Simulation summary

GGA-PBEsol predicts that Cd-site Li (Li_Cd) in stannite CdCu₂GeSe₄ (I4̄2m, no. 121) (sublattice concentration 1/4) has an energy of substitution of -0.86 eV.